Computed values

| Formula | Space group | Method | Bulk elastic modulus [GPa] |
|---|---|---|---|
| monoclinic bismuth gallium iridium sulfide (BiGaIr2S6) | P2_1/m | r²SCAN | 63 |
| trigonal dititanium carbide | R-3m | r²SCAN | 143 |